DFT results

[PBEsol+DMFT] CuAsN2 (space group C2): Sommerfeld coefficient γ = 7.928 mJ/(mol K²)
[harmonic phonons in HSE06 (as a correction to r²SCAN's)] Li2S2 (lithium sulfide) (space group P4_2/mnm): vibrational entropy at 298 K (HSE06) = 94.8 J/(mol K), lattice heat capacity at 298 K from HSE06 harmonic phonons = 84.4 J/(mol K), upper edge divided by lower edge of the lowest-frequency gap in the HSE06 phonon spectrum (set to 1 without a gap) = 1.26, highest zone-centre mode wavenumber from HSE06 neglecting LO/TO splitting = 522 1/cm, frequency of the most unstable phonon mode in HSE06 (negative, or 0 if all modes are stable) = 0 1/cm, HSE06 frequency of the softest zone-centre optic mode (negative when imaginary) = 132 1/cm
[DFT-r2SCAN] Na (space group Im-3m): vibrational entropy at 50 K = 9.5 J/(mol K), vibrational entropy at 100 K = 22.4 J/(mol K), vibrational entropy at 200 K = 38.3 J/(mol K), vibrational entropy at 298 K = 48.0 J/(mol K), vibrational entropy at 600 K = 65.3 J/(mol K), vibrational entropy at 1000 K = 78.0 J/(mol K) [measured: standard entropy = 51.3 J/(mol K) (bcc, 298 K)]
[PBEsol+DMFT] Nb2W2VC5 (niobium tungsten vanadium carbide) (space group P3m1): Sommerfeld coefficient γ = 15.50 mJ/(mol K²)
[DFT-r2SCAN] intermetallic ZrPd4Zn2Ga (space group P4/mmm): formation energy relative to the convex hull = 86 meV atom⁻¹, crystal binding energy relative to isolated atoms = 4.10 eV/atom, electronic density of states at the Fermi level N(EF) = 0.45 per eV per atom, bare electronic specific heat coefficient γ = 8.48 mJ/(mol K²), mass density = 9.76 g/cm³
[PET-MAD, harmonic, at constant volume, on a structure that the potential relaxed and DFT didn't] La2NbO5 (lanthanum niobium oxide) (space group C2/m): lattice specific heat Cv at 298 K (harmonic phonons, ML potential) = 166.4 J/(mol K)
[DFT-r2SCAN] Gd2MgGe2 (space group P4/mbm): formation energy relative to the convex hull = 0.0 meV atom⁻¹, crystal binding energy relative to isolated atoms = 4.34 eV/atom, electronic density of states at the Fermi level N(EF) = 0.21 per eV per atom, bare electronic specific heat coefficient γ = 2.40 mJ/(mol K²), mass density = 7.01 g/cm³
[DFT-r2SCAN] Mg5CdS6 (magnesium cadmium sulfide) (space group C2/m): constant-volume heat capacity (Cv, 50 K) = 47 J/(mol K), constant-volume heat capacity (Cv, 100 K) = 151 J/(mol K), constant-volume heat capacity (Cv, 200 K) = 245 J/(mol K), constant-volume heat capacity (Cv, 298 K) = 272 J/(mol K), constant-volume heat capacity (Cv, 600 K) = 293 J/(mol K), constant-volume heat capacity (Cv, 1000 K) = 296 J/(mol K)
[DFT-r2SCAN] intermetallic Mg3Mo2Al18 (space group Fd-3m): specific heat capacity at 300 K = 0.705 J/g·K, Cel = 5 J/(mol K)
[DFT-r2SCAN] LaGaTeO6 (space group P-31c): vibrational entropy at 50 K = 13.5 J/(mol K), vibrational entropy at 100 K = 45.9 J/(mol K), vibrational entropy at 200 K = 114.3 J/(mol K), vibrational entropy at 298 K = 174.6 J/(mol K), vibrational entropy at 600 K = 306.9 J/(mol K), vibrational entropy at 1000 K = 415.8 J/(mol K)
[DFT-r2SCAN] CaRh2Ge2 (calcium rhodium germanide) (space group I4/mmm): vibrational entropy at 50 K = 12.0 J/(mol K), vibrational entropy at 100 K = 47.5 J/(mol K), vibrational entropy at 200 K = 112.0 J/(mol K), vibrational entropy at 298 K = 157.5 J/(mol K), vibrational entropy at 600 K = 241.5 J/(mol K), vibrational entropy at 1000 K = 304.5 J/(mol K)
[DFT-r2SCAN] SrAgO2 (space group P4/mmm): S(298.15 K) = 114.64 J/(mol K)
[DFT-r2SCAN] intermetallic Ti4Ni2Al5 (space group P2/m): formation energy relative to the convex hull = 104 meV atom⁻¹, crystal binding energy relative to isolated atoms = 4.62 eV/atom, electronic density of states at the Fermi level N(EF) = 0.51 per eV per atom, bare electronic specific heat coefficient γ = 13.2 mJ/(mol K²), mass density = 4.37 g/cm³
[PBEsol+DMFT] Ag2NiPbO4 (silver nickel lead oxide) (space group P2/m), fixed Na2NiPbO4 cell: Sommerfeld coefficient γ = 11.776 mJ/(mol K²)
[DFT-r2SCAN] Tm3Ru2Ge3 (thulium ruthenium germanide) (space group Cmcm): formation energy relative to the convex hull = 0.0 meV atom⁻¹, electronic density of states at the Fermi level N(EF) = 0.35 per eV per atom, bare electronic specific heat coefficient γ = 6.56 mJ/(mol K²), mass density = 9.99 g/cm³
[DFT-r2SCAN] intermetallic Ti3V3Sn2 (space group R32): formation energy relative to the convex hull = 102 meV atom⁻¹, crystal binding energy relative to isolated atoms = 4.55 eV/atom, electronic density of states at the Fermi level N(EF) = 0.86 per eV per atom, bare electronic specific heat coefficient γ = 16.16 mJ/(mol K²), mass density = 6.55 g/cm³, formation enthalpy with spin-orbit coupling = -0.224 eV/atom